Simulation summary

B4CrTa (P6/mmm)
functional: HSE06
remark: other calculations of this phase find no net moment
total spin moment: 2.56 μB per formula unit